Simulation summary

Q: What does r2SCAN+rVV10 give for a film of CoSi(111) (P213) on LaPd3(111) (Pm-3m)?
A: The work of separation is 3.71 J/m², the shortest distance across is 2.42 Å and the contact potential is 1.48 eV.

Task: estimate the r2SCAN+rVV10 result for a film of Ni3P(110) (I-4) on NbP(001) (I41md).
Answer: shortest distance across 2.33 Å